Simulation summary

Cs2CdCrCl6 [I4/mmm] by r2SCAN+U+rVV10 shifted to the HSE06 gap → refractive index at 589 nm (across c) 1.85, refractive index at 589 nm (along c) 2.05
Nb5CrMn6 [Immm] by GGA-PBEsol → calculated band gap 0.00 eV